First-principles data

r2SCAN+rVV10 run on Rb8Sb2Po (Immm, No. 71) finished: average QTAIM charge of Rb = 0.69 e, average QTAIM charge of Sb = -2.01 e, average QTAIM charge of Po = -1.51 e
r2SCAN run on Na16Ba6N (Im-3m) finished: total magnetic moment per atom = 0.14 μB/atom
r2SCAN+U run on LuPuO4 (P4/mmm, No. 123) finished: Lu 5d electron count per atom (filled states) = 1.1, mean energy of the filled lutetium 5d states measured from the valence band edge = -3.50 eV, Lu 4f electron count per atom (filled states) = 14, mean energy of the filled lutetium 4f states measured from the valence band edge = -2.31 eV, Pu 6d electron count per atom (filled states) = 1.4, mean energy of the filled plutonium 6d states measured from the valence band edge = -4.09 eV
r2SCAN run on AgCuSn4 (P4/mmm, No. 123) finished: frequency of the lowest Γ-point optical mode (negative values denote imaginary frequencies) = 47.02 cm^-1
r2SCAN run on GdFe2Ge2 (I4/mmm, No. 139) finished: volume-normalized absorption cross section of a small nanosphere in water (400–700 nm) = 18 μm²/μm³, volume-normalized absorption cross section of a small nanosphere in water (700–1350 nm) = 5.6 μm²/μm³
r2SCAN+U run on (V0.125Al0.875)2O3 (R-3c, No. 167), random-alloy phase finished: mixing enthalpy = 19.4 meV atom⁻¹, Ω (regular solution model) = 0.443 eV per shared site, ρ_calc = 4.11 g/cm^3, excess volume over the linear Vegard interpolation between end members = 0.3 %
r2SCAN run on Sc4RhPt5 (C2/m, No. 12) finished: elastic constant C46 = 5.2 GPa
r2SCAN run on BaSrPdPt (Amm2, No. 38) finished: enthalpy of formation = -0.73 eV per atom
r2SCAN+rVV10 run on a-BCN:H (44 at.% B, 7 at.% C, 41 at.% N and 8 at.% H, 2.928 g/cm3) (remark: a learned potential made the glass; the glass is under strong stress) finished: harmonic phonon specific heat at 100 K = 0.0997 J/g·K, harmonic phonon specific heat at 150 K = 0.249 J/g·K, harmonic phonon specific heat at 200 K = 0.431 J/g·K, harmonic phonon specific heat at 250 K = 0.622 J/g·K, harmonic phonon specific heat at 300 K = 0.805 J/g·K, harmonic phonon specific heat at 400 K = 1.12 J/g·K
HSE06 run on SiSeS (P2_1/c, No. 14) finished: theoretical E_gap = 3.70 eV
r2SCAN+U run on Rb2Mn(SO4)F3 (P2_1/c, No. 14) finished: enthalpy of formation = -2.42 eV per atom
r2SCAN run on Co2B (I4/mcm) finished: bulk modulus B = 281 GPa
r2SCAN run on CrNi2Ga2 (Pmma, No. 51) finished: highest magnetic moment on any atom = 3.16 μ_B, μ_0M_s = 0.00 T, magnitude of the spin polarisation of the Fermi-level density of states = 0.00 %, energy of the lowest non-ferromagnetic order relative to the ferromagnetic state = -406 meV per magnetic atom
rVV10 run on RhNi3Al4 (P4/mmm) finished: enthalpy of formation = -0.73 eV per atom
r2SCAN+U run on BiCo2F9 (C2) finished: electron density-of-states effective mass = 48 m_0, effective conduction band density of states (300 K) = 8.5e+21 cm⁻³, CB1–CB2 separation within the CBM spin channel = 0.03 eV, hole effective mass m_h* = 3.9 m_0, density-of-states mass m_d* for holes = 5.4 m_0, valence band effective density of states N_v at 300 K = 3.2e+20 cm⁻³
r2SCAN run on YCrAl11 (C2/m) finished: N_4d(E_F) of Y in states/(eV·Y atom) = 0.61, N_3d(E_F) of Cr in states/(eV·Cr atom) = 0.94, N_3p(E_F) of Al in states/(eV·Al atom) = 0.20